First-principles data

At the the learned potential PET-OMATPES, at its own relaxed structure and not DFT's level, orthorhombic VMoCoSi (vanadium molybdenum cobalt silicide) (Ama2) shows a MLIP-relaxed volume of 12.73 Å³ per atom, a formation energy ΔE_f with structures relaxed and evaluated by a machine-learned interatomic potential of -0.241 eV per atom and an energy relative to competing phases from a machine-learning potential at its own optimized geometries of 222 meV atom⁻¹.